[MACE-MPA-0 (machine-learned potential)] antifluorite Rb2S (Fm-3m, No. 225): unit-cell volume = 478.5 Å³, number of formula units Z = 4
[r²SCAN] Mo4FeB3 (I4/mcm): unit cell volume = 356.2 Å³, number of atoms in the cell = 32
[r²SCAN] GaAl2BAs4 (Amm2): unit cell volume = 328.0 Å³, number of formula units Z = 2
[r²SCAN] hcp Ag (P63/mmc, No. 194): conventional cell volume (2 atoms) = 34.74 Å³
[r²SCAN] orthorhombic CdZnGeO4 (I212121, No. 24): unit cell volume (Z = 4) = 366.2 Å³
[LDA] CdPb6Se2Te5 (R3m): volume of the conventional unit cell (hexagonal axes, Z = 3) = 1621 Å³
[Stillinger-Weber (force field)] trigonal Zn3SeTe2 (P3m1, No. 156): unit cell volume (12 atoms) = 317.2 Å³
[PBEsol] rhombohedral InGaAl2O6 (R3, No. 146): unit cell volume (hexagonal axes) = 294.6 Å³, number of formula units Z = 3
[PBE] tetragonal PtMnSb (I-4m2, No. 119) (remark: not the ground state): unit-cell volume (Z = 2) = 122.1 Å³, volume per atom = 20.35 Å³
[vdW-DF-cx] Ba2Zn (I4/mmm): unit cell volume = 241.1 Å³, number of atoms in the cell = 6, volume per atom = 40.19 Å³
[PET-MAD-S 1.6 (machine-learned potential)] KAg2AsCl6 (R-3): cell volume V (hexagonal axes) = 863.8 Å³, number of atoms in the cell = 30
[PBEsol] rhombohedral TiVO3 (R3c, No. 161): conventional cell volume (hexagonal axes) = 294.9 Å³, number of atoms in the cell = 30
[PBEsol] hexagonal V2SiAs (P-6m2, No. 187): unit-cell volume = 55.28 Å³, number of atoms in the cell = 4
[AM05] orthorhombic LiCuZn2 (Immm, No. 71): volume of the unit cell = 97.72 Å³, number of formula units Z = 2
[MACE-MPA-0 (machine-learned potential)] monoclinic CuPdIn (C2/m, No. 12): cell volume = 194.1 Å³, number of atoms in the cell = 12, volume per atom = 16.17 Å³
[r²SCAN] tetragonal CaSn4 (I4/mmm, No. 139): unit cell volume (Z = 2) = 304.7 Å³
[PBEsol] 2H-CuScO2 (P63/mmc): unit cell volume = 100.9 Å³, number of atoms in the cell = 8, volume per atom = 12.61 Å³
[SevenNet-0 (machine-learned potential)] orthorhombic BeCu2PbTe4 (Ama2, No. 40): conventional cell volume = 922.8 Å³, number of atoms in the cell = 32, volume per atom = 28.84 Å³
[HSE06] Cu5Si (Cmmm): cell volume (Z = 2) = 143.9 Å³
[PET-OMat-S (machine-learned potential)] trigonal Ni3Pd (P-3m1, No. 164): conventional cell volume = 194.0 Å³, number of atoms in the cell = 16, volume per atom = 12.13 Å³
[r²SCAN+D3(BJ)-ATM] Cu4Ge2SeSTe4 (Cm): volume of the unit cell = 576.9 Å³, number of formula units Z = 2, volume per atom = 24.04 Å³
[SevenNet-0 (machine-learned potential)] rhombohedral CsLaOTe (R3m, No. 160): unit-cell volume (hexagonal axes) = 381.9 Å³, number of atoms in the cell = 12, volume per atom = 31.83 Å³
[PET-MAD-S 1.6 (machine-learned potential)] Ag2HgGe (F-43m): unit cell volume = 309.6 Å³, number of atoms in the cell = 16, volume per atom = 19.35 Å³
[r²SCAN] hexagonal TiZrN2 (P-6m2, No. 187): volume of the unit cell = 44.43 Å³, number of formula units Z = 1, volume per atom = 11.11 Å³
[PBEsol] cubic Zn7Sn (Fm-3m, No. 225): conventional cell volume = 509.5 Å³, number of formula units Z = 4
[HSE06] monoclinic La4PtPS2 (P2/m, No. 10): volume of the conventional unit cell = 212.6 Å³, number of formula units Z = 1, volume per atom = 26.57 Å³
[r²SCAN] TiAg3 (Pmmn): unit cell volume (Z = 2) = 136.1 Å³
[PBEsol] cementite (Fe3C) (Pnma): unit cell volume (16 atoms) = 144.0 Å³
[CHGNet 0.3.0 (machine-learned potential)] WC-type RuB: cell volume = 20.62 Å³, number of atoms in the cell = 2
[r²SCAN] orthorhombic Fe2Co2NiPt3 (Fmmm, No. 69): unit cell volume (32 atoms) = 418.1 Å³, volume per atom = 13.07 Å³
[r²SCAN] orthorhombic KNaNb2O6 (Pmc21, No. 26): unit cell volume (20 atoms) = 254.4 Å³, volume per atom = 12.72 Å³
[r²SCAN] hexagonal ScBeSi (P-6m2, No. 187): volume of the unit cell (Z = 1) = 45.30 Å³